Calculated properties

crystal & symmetry & functional & remark & result \\
\hline
BaPtSn$_3$ & I4mm & PET-OMat-S (machine-learned potential) & - & unit cell volume (Z = 2) 278.8 Å³ \\
Ba$_4$CuAlSb$_4$ & I222 & r2SCAN+rVV10 & - & unit cell volume (Z = 2) 707.2 Å³ \\
α-Mg2P2O7 & P21/c & DFT (r2SCAN) & - & unit cell volume 478.7 Å³; number of formula units Z 4; volume per atom 10.88 Å³ \\
PbZn$_4$Se$_5$ & I4/mmm & PET-OMat-S (machine-learned potential) & - & unit cell volume 439.4 Å³; number of formula units Z 2; volume per atom 21.97 Å³ \\
MgB2O4 & C2/c & DFT (r2SCAN) & - & unit cell volume (Z = 4) 219.0 Å³ \\
Ag$_3$CuI$_4$ & P-43m & DFT (r2SCAN) & - & unit cell volume (8 atoms) 266.6 Å³ \\
alpha-cadmium sulphate & Pmn2$_1$ & DFT (PBEsol) & - & unit cell volume (Z = 2) 147.2 Å³; volume per atom 12.27 Å³ \\
AgIn$_2$SbTe$_2$ & Cmc2$_1$ & DFT (PBEsol) & - & unit cell volume 813.4 Å³; number of formula units Z 4; volume per atom 33.89 Å³ \\
Hg$_2$SSe & Cm & Stillinger-Weber (force field) & - & unit cell volume 638.0 Å³; number of formula units Z 6 \\
Cu$_3$InAlBi$_3$ & P3m1 & r2SCAN+rVV10 & - & unit cell volume 179.8 Å³; number of atoms in the cell 8 \\
ZnGaPS & P3m1 & DFT (r2SCAN) & - & unit cell volume (Z = 3) 239.8 Å³ \\
Pd$_5$Au & Cmmm & MACE-MPA-0 (machine-learned potential) & - & unit cell volume 191.4 Å³; number of atoms in the cell 12 \\
Au2MgSiTe4 & I-4, No. 82 & TPSSh & - & unit cell volume 490.5 Å³; number of atoms in the cell 16; volume per atom 30.66 Å³ \\
Mn (manganese) & I4/mmm & MACE-MPA-0 (machine-learned potential) & doubtful & unit cell volume (2 atoms) 22.56 Å³ \\
GeSiCSn & Pmm2 & PET-MAD-S 1.6 (machine-learned potential) & - & unit cell volume (4 atoms) 72.37 Å³ \\
RbBO2 & R-3c & DFT (r2SCAN) & - & unit cell volume (hexagonal axes) 1161 Å³; number of atoms in the cell 72 \\
Ag3LiCd2 & P-3m1 & DFT-LDA & - & unit cell volume 99.40 Å³; number of formula units Z 1 \\
InGa$_3$Sb$_2$As$_2$ & Pm & r2SCAN+SOC & - & unit cell volume 217.3 Å³; number of atoms in the cell 8 \\
LiMn$_4$O$_8$ & P2$_1$2$_1$2$_1$ & r2SCAN+U & - & unit cell volume (Z = 4) 546.5 Å³ \\
Ni$_6$Cu$_5$Al & Immm & r2SCAN+rVV10 & - & unit cell volume 260.9 Å³; number of atoms in the cell 24; volume per atom 10.87 Å³ \\
Y$_2$MgNSe$_2$F & P-1 & DFT (r2SCAN) & - & unit cell volume 529.8 Å³; number of atoms in the cell 28; volume per atom 18.92 Å³ \\
LaHgSbO & P4/nmm & MACE-MPA-0 (machine-learned potential) & - & unit cell volume 185.7 Å³; number of atoms in the cell 8 \\
Ag$_3$AsSe$_3$ & R3c & DFT (r2SCAN) & - & unit cell volume (hexagonal axes) 1005 Å³; number of atoms in the cell 42; volume per atom 23.93 Å³ \\
defect chalcopyrite zinc aluminum telluride & - & N12 & - & unit cell volume 422.9 Å³; number of formula units Z 2 \\